Calculated properties

According to PBE+U, Cu4VO4 (P-1) (remark: other calculations of this phase find no net moment) has a net moment m per formula unit of 1.00 μ_B.
At the r²SCAN level, GaInNi4Tm2 (Pmm2, #25) (remark: 4f moments left out) shows a net moment m per formula unit of 0.00 μ_B.
According to r²SCAN, Ge2TaMoN5 (P-6m2, #187) has a net moment m per formula unit of 0.00 μ_B.
At the r²SCAN level, AlW2 (P4/nmm, #129) shows a net moment m per formula unit of 0.00 μ_B.
At the HSE level, MnCd2O3 (P63mc, #186) (remark: not the ground state) shows a net moment m per formula unit of 5.00 μ_B.
At the r²SCAN level, SrS·2H2O (P4mm) shows a net moment m per formula unit of 0.00 μ_B.
According to r2SCAN+rVV10, Si3C5 (P-43m) has a net moment m per formula unit of 0.00 μ_B.
According to r²SCAN, Cu3Fe2 (I4/mmm, #139) (remark: another spin order may be lower) has a net moment m per formula unit of 5.78 μ_B.